- Sr3CuTa2O9 [C2/m]: r²SCAN cell volume V 386.1 Å³, number of atoms in the cell 30, volume per atom 12.87 Å³
- AgBaBr6 [#166]: SOGGA conventional cell volume (hexagonal axes, 24 atoms) 713.6 Å³
- SnInCuSe4 [#82]: r²SCAN volume of the unit cell (Z = 2) 379.0 Å³
- Al5Mn2 [#194]: r²SCAN conventional cell volume (Z = 4) 409.9 Å³
- perite BiPbO2Cl: r²SCAN volume of the conventional unit cell 395.6 Å³, number of atoms in the cell 20, volume per atom 19.78 Å³
- SiSn [P-3m1]: GFN1-xTB (tight binding) cell volume V 105.5 Å³, number of formula units Z 2, volume per atom 26.37 Å³
- CdBe4Pt5 [#123]: r²SCAN cell volume (10 atoms) 124.5 Å³
- Co4Ir2MoW [#38]: mBEEF conventional cell volume (16 atoms) 197.7 Å³
- Cd3ZnS4 [#8]: PBE+D3(BJ) volume of the unit cell (16 atoms) 381.4 Å³, volume per atom 23.83 Å³
- Fe5IrCo8 [Amm2]: GGA-PBEsol cell volume (Z = 2) 306.8 Å³, volume per atom 10.96 Å³
- stannite CCoTS: GGA-PBEsol cell volume V 297.3 Å³, number of formula units Z 2
- AuAgLa [#189]: r²SCAN cell volume V 217.4 Å³, number of atoms in the cell 9
- CdMg2Cs3F9 [#164]: r²SCAN cell volume 234.1 Å³, number of formula units Z 1
- kesterite ZnAg2SiSe4: GGA-PBE unit cell volume 398.0 Å³, number of formula units Z 2
- In5P4As [I-4m2]: r2SCAN+SOC cell volume (20 atoms) 525.2 Å³
- In2AlSb2As [P3m1]: GGA-PBE volume of the conventional unit cell (Z = 1) 193.5 Å³, volume per atom 32.25 Å³